Simulation summary

triclinic Bi₃TaO₇ (space group P1̄), oxygen vacancy, atomic position 2i: 0.47, 0.38, 0.69 by HSE06 hybrid DFT (remark: further charges may be stable) → (2+/0) CTL above the VBM 2.28 eV, (2+/0) CTL below the CBM 1.45 eV, (0/2−) CTL above the VBM 2.81 eV, (0/2−) CTL below the CBM 0.92 eV
tetragonal SrMgBiF (space group P4/nmm) by r²SCAN+rVV10 → electron DOS mass mde 0.34 mₑ, electron effective density of states (Nc) at 300 K 5.1e+18 per cm³, gap to the next-higher conduction band 0.54 eV, mh 0.47 mₑ, valence-band density-of-states effective mass 4.8 mₑ, hole effective density of states (Nv) at 300 K 2.6e+20 per cm³
orthorhombic PdGa (space group Pnma), keeping the PdSn lattice by r2SCAN meta-GGA → near-Fermi-level density of states (DOS, window half-width ≈ 0.2 eV) 0.478 states/eV per atom
tetragonal MgMnTe₂ (space group P4̄m2) by r²SCAN+rVV10 (remark: without scattering by spins) → κph,a (300 K, r2SCAN BTE) 10.12 W/m-K, κph(300 K) parallel to b from the Peierls–Boltzmann equation at the r²SCAN level 10.12 W/m-K, c-axis lattice thermal conductivity at 300 K from the Boltzmann transport equation with r2SCAN 10.58 W/m-K, isotopically pure average lattice thermal conductivity at 300 K (r2SCAN, BTE) 10.55 W/m-K, max. principal κL (300 K, BTE, r2SCAN) 10.58 W/m-K
rhombohedral TiNb₃O₆ (space group R3̄) by r²SCAN+U shifted to the HSE06 gap → calculated absorption threshold measured from the band-gap energy 0.17 eV, direct optical absorption onset E_onset at 10 μm⁻¹ 1.95 eV, absorption coefficient at 589 nm from direct transitions 18 per μm, η_max of an ideal 0.5 μm thick solar cell (direct transitions only) 27.0 %
glassy Hf₂₈.₇Mg₃.₅La₂.₈O₆₅ by r²SCAN+rVV10 (remark: a learned potential made the glass) → average BEC of Hf 4.94 e, average BEC of La 4.37 e, average BEC of Mg 2.18 e, average BEC of O -2.48 e
BaPtSn (space group P213) by r2SCAN meta-GGA → near-Fermi-level density of states (DOS, window half-width ≈ 0.4 eV) 0.301 states/eV per atom
tetragonal MgPd₂Ag (space group P4/mmm) by DFT-LDA → E_f -0.42 eV atom⁻¹
CoIn8Ga7Sb16 (space group I-42m) by r²SCAN+rVV10 → shear modulus μ 23 GPa, elastic modulus 61 GPa
tetragonal Ba₂PdPt₃Ge₄ (space group P4̄m2) by r2SCAN meta-GGA → mean Bader atomic volume of barium 23.6 Å3, mean Bader atomic volume of palladium 20.2 Å3, mean Bader atomic volume of platinum 24.3 Å3, mean Bader atomic volume of germanium 17.2 Å3
wurtzite aluminum nitride, carbon replacing nitrogen neighboring zinc replacing aluminum by HSE06 hybrid DFT (remark: C_N–Zn_Al(+4) can rearrange into a lower defect; C_N–Zn_Al(+4) may not be converged; C_N(+4) may not be converged) → pairing energy for (C_N-Zn_Al)•••• from C_N•••• + Zn_Al× (positive means attraction) 3.69 eV
orthorhombic ordered Sn₀.₁₂₅Ge₀.₁₂₅Si₀.₇₅ (space group Pmm2), under 2 GPa pressure by GFN1-xTB (tight binding) → lowest zone-center optical phonon frequency (negative if imaginary) 37.93 1/cm